First-principles data

According to r²SCAN+U, MgFeGeO4 in Imma (at 600 K) has a lattice thermal conductivity (a) of 9.1 W/(m K), a lattice thermal conductivity (b) of 10 W/(m K) and a lattice thermal conductivity (c) of 9.0 W/(m K).
According to DFT-r2SCAN, ScRhInAl₄ in P4/mmm has a mean Bader charge (Sc) of 1.36 e, a mean Bader charge (Rh) of -4.42 e, a mean Bader charge (In) of -1.18 e and a mean Bader charge (Al) of 1.06 e.